Calculated properties

Task: estimate the SevenNet-0 (machine-learned potential) result for Zr₂O [P3̄m1].
Answer: unit cell volume 46.35 Å³ and number of formula units Z 1

Q: What does r²SCAN give for Bi₂SO₆ [C2/c]?
A: The unit cell volume is 472.2 Å³ and the number of formula units Z is 4.

Q: What does r²SCAN give for In4Sb3P [Cm]?
A: The unit cell volume is 523.1 Å³, the number of formula units Z is 2 and the volume per atom is 32.70 Å³.

Task: estimate the r²SCAN result for CaTi3N4 [R-3m].
Answer: unit cell volume (hexagonal axes, Z = 3) 249.8 Å³

Q: What does PBEsol give for SnZn₆Nb [P4/mmm]?
A: The unit cell volume (Z = 1) is 127.9 Å³.

Task: estimate the PBE+D3(BJ) result for MoWSe₄ [C2/m].
Answer: unit cell volume 473.9 Å³ and number of formula units Z 4

Q: What does r²SCAN+U give for ferrous metasilicate (FeSiO₃) [P1̄]?
A: The unit cell volume is 92.10 Å³ and the number of atoms in the cell is 10.

Q: What does PBEsol give for Zr6CO2 [P-31m]?
A: The unit cell volume (Z = 1) is 142.1 Å³.

Q: What does LDA give for In₃PAs₂ [Imm2]?
A: The unit cell volume (Z = 2) is 318.9 Å³ and the volume per atom is 26.58 Å³.

Task: estimate the r²SCAN result for lead bromide (PbBr₂) [Pnnm].
Answer: unit cell volume (Z = 2) 224.2 Å³

Task: estimate the r²SCAN+rVV10 result for double perovskite Ca₂NaIO₆.
Answer: unit cell volume 250.0 Å³ and number of atoms in the cell 20

Task: estimate the PBEsol result for Be2Au [Fd-3m].
Answer: unit cell volume 258.7 Å³, number of formula units Z 8 and volume per atom 10.78 Å³

Task: estimate the HSE06 result for ZnBaOTe [P6₃mc].
Answer: unit cell volume (Z = 2) 208.4 Å³ and volume per atom 26.05 Å³

Q: What does r²SCAN give for CuPd₂H₂ [I4/mmm]?
A: The unit cell volume is 94.00 Å³ and the number of formula units Z is 2.

Q: What does r²SCAN+rVV10 give for Pd₃Tl₄Cl₁₀ [I4̄2d]?
A: The unit cell volume (136 atoms) is 3465 Å³.

Q: What does r²SCAN give for InCo₄Se₄ [Cmmm]?
A: The unit cell volume is 395.8 Å³, the number of atoms in the cell is 18 and the volume per atom is 21.99 Å³.